evGW@r2SCAN gives InGaAl8As4P6 (space group Pm) (+1.5% biaxial strain in the (001) plane) a theoretical Eg (direct) of 2.154 eV.
r²SCAN gives a (001)-oriented NaMn₂N₃ surface (space group No. 36) (remark: on the NaMn2N side of (001), next to Mn) an adsorption energy ΔE_ads of H₂ dissociated into neighboring fragments, calculated with r2SCAN of 0.37 eV.
r²SCAN gives Hf₄O₅H₆ (space group No. 11) a V/N of 8.6 Å³/atom.
r2SCAN+rVV10 predicts that TaNi₂Se₃ (space group No. 11) has a repeat distance per layer in the bulk of 6.30 Å and a minimum interlayer atom–atom distance of 3.53 Å.
r²SCAN predicts that KNaZnO₂ (space group No. 15) has a lowest optical phonon frequency at Γ (imaginary shown as negative) of 53.54 cm-1.
r²SCAN predicts that a (001)-oriented ordered Sr₀.₈Ca₀.₂O surface (space group No. 87) (terminated by Sr₄CaO₅ over Sr₄CaO₅, from the bulk band edges) has an E_vac − E_CBM of 0.15 eV.
WC predicts that Zn₄InAlO₇ (space group No. 194) has a theoretical Eg (direct) of 1.226 eV.
HSE06 gives Mg₂InN (space group No. 166) an average DOS within approximately ±0.2 eV of the Fermi level of 0.169 states/eV per atom and a mean carrier speed at the Fermi energy of 6.370 10⁵ m/s.
r²SCAN predicts that Zr₄CoZn (space group No. 124) has a minimum Co–Co interatomic distance of 2.67 Å, a minimum Zn–Zn interatomic distance of 2.67 Å and a nearest-neighbour bond length d(Zr–Co) of 2.71 Å.
PBEsol gives BaSrGeSe₄ (space group No. 6) a reciprocal of the direction-averaged inverse hole effective mass of 0.362 mₑ and a highest zone-center phonon frequency of the computed cell of 292.6 cm-1.
r2SCAN with HSE06 band edges gives Si on V's site in TlVO(SO4)2 (space group P212121) a ZPL energy for hole capture by the -1 charge state of 1.61 eV and a crossing-point barrier for nonradiative multiphonon hole capture by the center in charge state -1 of 0.11 eV.
r²SCAN predicts that GeSe₂ (space group No. 92) has a reciprocal of the direction-averaged inverse hole effective mass of 0.674 mₑ.
HSE06 gives MoI₃ (space group No. 12) a theoretical band gap Eg of 2.76 eV.
r2SCAN+rVV10 with HSE06 band edges gives N incorporated on the Te sublattice in LaYTe₃ (space group No. 63) (4c site (0, 0.91, 0.25), most favorable growth conditions for this defect) a defect formation energy E^f for a mid-gap Fermi level of 1.34 eV.
r²SCAN gives Hf₃Rh₂CuAl₃ (space group No. 189) an average interband dielectric loss factor ε″ over the 800–2500 nm band of 32.
r2SCAN+U gives KV₄O₁₀ (space group No. 63) a magnetic moment per atom of 0.07 μB/atom.